{"compound": "tetragonal GaOF", "space_group": "#92", "system": "at 300 kelvin", "method": "r²SCAN", "median velocity of phonons carrying heat along the worst-conducting direction [km/s]": 1.9, "median phonon scattering time for heat-carrying modes in the direction of poorest heat conduction [ps]": 11}
{"compound": "B-Ta2O5", "system": "gallium on the tantalum site (GaTa)", "method": "r2SCAN with HSE06 band edges", "remark": "further charges may be stable", "trap level Et − Ev (0/-) [eV]": 0.85, "trap depth Ec − Et (0/-) [eV]": 3.84, "trap level Et − Ev (-/2-) [eV]": 1.23, "trap depth Ec − Et (-/2-) [eV]": 3.46}
{"compound": "rhombohedral Ca3Ni7B2", "space_group": "#166", "system": "electrons in the conduction band", "method": "HSE06 with spin–orbit coupling", "(S²σ/τ)_max at T = 300 K [×10¹⁰ W/(m K² s)]": 11, "(S²σ/τ)_max at T = 600 K [×10¹⁰ W/(m K² s)]": 19, "(S²σ/τ)_max at T = 900 K [×10¹⁰ W/(m K² s)]": 16}
{"compound": "monoclinic Ca2AuZnN", "space_group": "#11", "method": "r²SCAN", "abs. cross section per particle volume (small sphere in water, 400–700 nm) [μm²/μm³]": 24, "abs. cross section per particle volume (small sphere in water, 700–1350 nm) [μm²/μm³]": 7.0}
{"compound": "amorphous Hf90Y10 oxide", "method": "r2SCAN+rVV10", "remark": "a learned potential made the glass", "average Hf Born effective charge Z* [e]": 5.03, "average O Born effective charge Z* [e]": -2.52, "average Y Born effective charge Z* [e]": 3.99}
{"compound": "hexagonal Sc2InSe", "space_group": "#194", "system": "cadmium on the indium site (CdIn), 1/8 substitution", "method": "r2SCAN+rVV10", "density of electronic states g(E) within roughly 0.4 eV on either side of the Fermi level [states/eV per atom]": 0.568}
{"compound": "BaPd2SnSe4", "space_group": "I-42m", "method": "r2SCAN+rVV10", "DOS at EF with SOC [per eV per atom]": 0.19}
{"compound": "C19H13N5O2", "space_group": "Cc", "method": "r2SCAN+rVV10 shifted to the HSE06 gap", "n∞": 1.78, "electronic part of the relative permittivity (εel)": 3.16, "index of refraction at 589 nm": 1.83, "static electronic birefringence": 0.218, "birefringence Δn at 589 nm": 0.242, "Abbe number Vd": 22}